{"formula": "Ti₆Fe₅Ir", "sg": "Cmmm", "xc": "r2SCAN", "hull distance [meV per atom]": 4, "atomization energy per atom [eV per atom]": 5.25, "N(EF) [per eV per atom]": 0.48, "unrenormalised electronic heat capacity coefficient [mJ/(mol K²)]": 13.6, "mass density [g/cm3]": 7.81, "ΔHf (incl. SOC) [eV per atom]": -0.372}
{"formula": "Ti5Ga11", "sg": "P4mm", "xc": "r2SCAN", "hull distance [meV per atom]": 38, "atomization energy per atom [eV per atom]": 3.84, "N(EF) [per eV per atom]": 0.31, "unrenormalised electronic heat capacity coefficient [mJ/(mol K²)]": 11.8, "mass density [g/cm3]": 6.79}
{"formula": "MnInSn₂Se₅", "sg": "Cmc2₁", "xc": "r²SCAN+rVV10", "hull distance [meV per atom]": 69, "atomization energy per atom [eV per atom]": 3.51, "N(EF) [per eV per atom]": 0.15, "unrenormalised electronic heat capacity coefficient [mJ/(mol K²)]": 3.15, "mass density [g/cm3]": 5.60, "ΔHf (incl. SOC) [eV per atom]": -0.557}
{"formula": "Ti₈FeRh₃", "sg": "P4/mmm", "xc": "r2SCAN", "hull distance [meV per atom]": 21, "atomization energy per atom [eV per atom]": 5.39, "N(EF) [per eV per atom]": 0.55, "unrenormalised electronic heat capacity coefficient [mJ/(mol K²)]": 15.5, "mass density [g/cm3]": 6.91}
{"formula": "Ca₂C₂At", "sg": "C2/c", "xc": "r2SCAN", "hull distance [meV per atom]": 63, "N(EF) [per eV per atom]": 0.55, "unrenormalised electronic heat capacity coefficient [mJ/(mol K²)]": 6.45, "mass density [g/cm3]": 4.46, "ΔHf (incl. SOC) [eV per atom]": -0.557}
{"formula": "Lu₂Pd₂In", "sg": "P4/mbm", "xc": "r2SCAN", "hull distance [meV per atom]": 0.0, "atomization energy per atom [eV per atom]": 4.76, "N(EF) [per eV per atom]": 0.45, "unrenormalised electronic heat capacity coefficient [mJ/(mol K²)]": 5.30, "mass density [g/cm3]": 10.82}
{"formula": "antiperovskite Mn3SnN", "sg": "Pm-3m", "xc": "r2SCAN", "Cv(50 K) [J/(mol K)]": 26.5, "Cv(100 K) [J/(mol K)]": 66.0, "Cv(200 K) [J/(mol K)]": 99.0, "Cv(298 K) [J/(mol K)]": 111.0, "Cv(600 K) [J/(mol K)]": 121.0, "Cv(1000 K) [J/(mol K)]": 123.5}
{"formula": "Ti₃GaN", "sg": "Cmcm", "xc": "r2SCAN", "hull distance [meV per atom]": 0.0, "atomization energy per atom [eV per atom]": 5.51, "N(EF) [per eV per atom]": 0.56, "unrenormalised electronic heat capacity coefficient [mJ/(mol K²)]": 6.60, "mass density [g/cm3]": 5.58}
{"formula": "PrGaO₃", "sg": "Pnma", "xc": "r2SCAN", "vibrational entropy at 50 K [J/(mol K)]": 6.0, "vibrational entropy at 100 K [J/(mol K)]": 24.5, "vibrational entropy at 200 K [J/(mol K)]": 67.0, "vibrational entropy at 298 K [J/(mol K)]": 103.0, "vibrational entropy at 600 K [J/(mol K)]": 180.0, "vibrational entropy at 1000 K [J/(mol K)]": 241.0}
{"formula": "Y₂NiAuC", "sg": "P4/mmm", "xc": "r2SCAN", "hull distance [meV per atom]": 42, "atomization energy per atom [eV per atom]": 5.41, "N(EF) [per eV per atom]": 0.63, "unrenormalised electronic heat capacity coefficient [mJ/(mol K²)]": 7.45, "mass density [g/cm3]": 8.12, "ΔHf (incl. SOC) [eV per atom]": -0.634}
{"formula": "CoNiAs", "sg": "Amm2", "xc": "r2SCAN", "hull distance [meV per atom]": 112, "atomization energy per atom [eV per atom]": 4.19, "N(EF) [per eV per atom]": 0.34, "unrenormalised electronic heat capacity coefficient [mJ/(mol K²)]": 2.37, "mass density [g/cm3]": 8.73}
{"formula": "CaPdAgSn", "sg": "F4̄3m", "xc": "r2SCAN", "hull distance [meV per atom]": 128, "atomization energy per atom [eV per atom]": 3.58, "N(EF) [per eV per atom]": 0.38, "unrenormalised electronic heat capacity coefficient [mJ/(mol K²)]": 3.60, "mass density [g/cm3]": 7.68, "ΔHf (incl. SOC) [eV per atom]": -0.500}
{"formula": "TaN", "sg": "I4₁md", "xc": "r2SCAN", "Cv(50 K) [J/(mol K)]": 3.6, "Cv(100 K) [J/(mol K)]": 14.0, "Cv(200 K) [J/(mol K)]": 28.6, "Cv(298 K) [J/(mol K)]": 37.2, "Cv(600 K) [J/(mol K)]": 46.0, "Cv(1000 K) [J/(mol K)]": 48.4, "measured": "TaN (hexagonal): heat capacity 40.6 J/(mol K) (298 K)"}
{"formula": "Mg₃Ru₂RhSn₃", "sg": "P6̄2m", "xc": "r2SCAN", "hull distance [meV per atom]": 105, "atomization energy per atom [eV per atom]": 3.88, "N(EF) [per eV per atom]": 0.48, "unrenormalised electronic heat capacity coefficient [mJ/(mol K²)]": 10.08, "mass density [g/cm3]": 7.75, "ΔHf (incl. SOC) [eV per atom]": -0.213}
{"formula": "CaCoSi₂", "sg": "Cmcm", "case": "double counting: fixed, bands: pbesol, kelvin: 600", "xc": "PBEsol+DMFT at 600 K with a fixed double counting", "magnetic-ion share of the DMFT DOS at the gap edge where that share is smaller (0 if gapless or if a wide band sets the gap) [%]": 0.00, "electronic heat capacity coefficient by DMFT [mJ/(mol K²)]": 6.16}
{"formula": "HfTiRhCu3", "sg": "P4mm", "case": "on the lattice of HfTiRhAu3", "xc": "PBEsol+DMFT", "linear specific heat coefficient γ [mJ/(mol K²)]": 22.878}
{"formula": "Y₃Ni₅Si", "sg": "Imma", "xc": "r2SCAN", "hull distance [meV per atom]": 49, "atomization energy per atom [eV per atom]": 4.96, "N(EF) [per eV per atom]": 0.58, "unrenormalised electronic heat capacity coefficient [mJ/(mol K²)]": 12.42, "mass density [g/cm3]": 6.67}
{"formula": "SrNbO₂", "sg": "C2/m", "case": "constrained to the SrVO₂ lattice", "xc": "PBEsol+DMFT", "linear specific heat coefficient γ [mJ/(mol K²)]": 8.592}
{"formula": "MoRhP", "sg": "Pnma", "xc": "r2SCAN", "hull distance [meV per atom]": 16, "atomization energy per atom [eV per atom]": 5.46, "N(EF) [per eV per atom]": 0.34, "unrenormalised electronic heat capacity coefficient [mJ/(mol K²)]": 2.37, "mass density [g/cm3]": 9.39}
{"formula": "Sc₆Ge₂BiSe₃", "sg": "C2/m", "xc": "r2SCAN", "hull distance [meV per atom]": 35, "atomization energy per atom [eV per atom]": 4.87, "N(EF) [per eV per atom]": 0.23, "unrenormalised electronic heat capacity coefficient [mJ/(mol K²)]": 6.5, "mass density [g/cm3]": 5.44, "ΔHf (incl. SOC) [eV per atom]": -1.380}
{"formula": "La4PdPt3Ge4N4", "sg": "I-42m", "xc": "PBEsol+DMFT", "linear specific heat coefficient γ [mJ/(mol K²)]": 11.39}
{"formula": "ZrNbSi", "sg": "Pnma", "xc": "r2SCAN", "hull distance [meV per atom]": 0.0, "atomization energy per atom [eV per atom]": 6.41, "N(EF) [per eV per atom]": 0.56, "unrenormalised electronic heat capacity coefficient [mJ/(mol K²)]": 3.99, "mass density [g/cm3]": 6.50}
{"formula": "TaV₂MoS₆", "sg": "R3", "case": "under an applied pressure of 5 GPa", "xc": "PBEsol+DMFT", "linear specific heat coefficient γ [mJ/(mol K²)]": 57.20}
{"formula": "Sr₃Rh₄Ga₂", "sg": "C2/m", "xc": "r2SCAN", "hull distance [meV per atom]": 32, "atomization energy per atom [eV per atom]": 4.18, "N(EF) [per eV per atom]": 0.50, "unrenormalised electronic heat capacity coefficient [mJ/(mol K²)]": 10.62, "mass density [g/cm3]": 6.77}
{"formula": "Sc₆Bi₅Te", "sg": "C2/m", "xc": "r²SCAN+rVV10", "hull distance [meV per atom]": 5, "atomization energy per atom [eV per atom]": 4.32, "N(EF) [per eV per atom]": 0.26, "unrenormalised electronic heat capacity coefficient [mJ/(mol K²)]": 7.3, "mass density [g/cm3]": 7.53, "ΔHf (incl. SOC) [eV per atom]": -0.928}
{"formula": "La2Ni", "sg": "C2/m", "xc": "r2SCAN", "hull distance [meV per atom]": 17, "atomization energy per atom [eV per atom]": 4.37, "N(EF) [per eV per atom]": 0.91, "unrenormalised electronic heat capacity coefficient [mJ/(mol K²)]": 6.45, "mass density [g/cm3]": 6.60}
{"formula": "Sr₂Pd₃AuGa₄", "sg": "P4̄m2", "xc": "r2SCAN", "hull distance [meV per atom]": 32, "atomization energy per atom [eV per atom]": 3.78, "N(EF) [per eV per atom]": 0.48, "unrenormalised electronic heat capacity coefficient [mJ/(mol K²)]": 11.2, "mass density [g/cm3]": 7.93, "ΔHf (incl. SOC) [eV per atom]": -0.716}
{"formula": "AgZnGa", "sg": "C2/m", "xc": "r2SCAN", "hull distance [meV per atom]": 84, "atomization energy per atom [eV per atom]": 2.34, "N(EF) [per eV per atom]": 0.29, "unrenormalised electronic heat capacity coefficient [mJ/(mol K²)]": 2.04, "mass density [g/cm3]": 7.83}
{"formula": "Y₃Ni₄Zn₂", "sg": "Amm2", "xc": "r2SCAN", "hull distance [meV per atom]": 54, "atomization energy per atom [eV per atom]": 4.14, "N(EF) [per eV per atom]": 0.70, "unrenormalised electronic heat capacity coefficient [mJ/(mol K²)]": 14.94, "mass density [g/cm3]": 6.82}
{"formula": "Y₆AgS₄", "sg": "Cmcm", "xc": "r2SCAN", "hull distance [meV per atom]": 0.0, "atomization energy per atom [eV per atom]": 5.32, "N(EF) [per eV per atom]": 0.50, "unrenormalised electronic heat capacity coefficient [mJ/(mol K²)]": 12.9, "mass density [g/cm3]": 5.01}
{"formula": "SrAgRu₂O₈", "sg": "C2/m", "xc": "r2SCAN", "hull distance [meV per atom]": 103, "atomization energy per atom [eV per atom]": 4.51, "N(EF) [per eV per atom]": 0.45, "unrenormalised electronic heat capacity coefficient [mJ/(mol K²)]": 12.8, "mass density [g/cm3]": 4.42}
{"formula": "La₂Au₄Ge₃Sb", "sg": "P4̄m2", "xc": "r2SCAN", "hull distance [meV per atom]": 54, "atomization energy per atom [eV per atom]": 4.20, "N(EF) [per eV per atom]": 0.43, "unrenormalised electronic heat capacity coefficient [mJ/(mol K²)]": 10.1, "mass density [g/cm3]": 10.54, "ΔHf (incl. SOC) [eV per atom]": -0.640}